First-principles data

r2SCAN+U gives Ba2MnTiO5 [Ima2, #46] a unit cell volume of 528.8 Å³ and a number of atoms in the cell of 36. GGA-PBEsol gives MoCrB8 [P-1, #2] a unit cell volume (Z = 1) of 78.61 Å³. HSE predicts that AgHg2InSe4 [I-42m, #121] has a unit cell volume (Z = 2) of 461.7 Å³. AM05 predicts that HgHfF6 [R-3, #148] (remark: doubtful: it relaxed to a cell whose proportions differ from the given one's by over 8%) has a unit cell volume (hexagonal axes) of 361.2 Å³ and a number of formula units Z of 3. r²SCAN gives LaMnSbO6 [P312, #149] a unit cell volume (9 atoms) of 118.8 Å³ and a volume per atom of 13.20 Å³. r²SCAN predicts that CuPd2S4 [Cmmm, #65] has a unit cell volume of 493.6 Å³, a number of formula units Z of 4 and a volume per atom of 17.63 Å³. r²SCAN gives Ta2Al4C5 [R-3m, #166] a unit cell volume (hexagonal axes) of 369.9 Å³ and a number of formula units Z of 3. PET-OMat-S (machine-learned potential) gives Co4ZrNbGe4 [Cmmm] a unit cell volume of 287.8 Å³ and a number of atoms in the cell of 20. optB88-vdW gives Sr2TiBiO6 [P4/mmm, #123] a unit cell volume of 144.5 Å³ and a number of formula units Z of 1. r²SCAN predicts that Mn3Si5 [P-4n2, #118] has a unit cell volume (Z = 4) of 379.8 Å³ and a volume per atom of 11.87 Å³. HSE gives Ca2LaYAl4Si4 [C2/m, #12] a unit cell volume (Z = 2) of 525.5 Å³. SG4 predicts that TlPO4 [I-4] has a unit cell volume (Z = 2) of 214.1 Å³ and a volume per atom of 17.84 Å³. r2SCAN+rVV10 predicts that K2TiN2 [P-3m1, #164] has a unit cell volume of 90.75 Å³ and a number of atoms in the cell of 5. MACE-MPA-0 (machine-learned potential) gives Ti2N2S [P-3m1, #164] a unit cell volume (Z = 1) of 61.23 Å³. r²SCAN gives Li3Ti4O9 [C2/m] a unit cell volume (Z = 2) of 309.1 Å³ and a volume per atom of 9.660 Å³. MACE-MPA-0 (machine-learned potential) predicts that AlInGa2Sb4 [Cm, #8] has a unit cell volume of 1001 Å³, a number of formula units Z of 4 and a volume per atom of 31.28 Å³.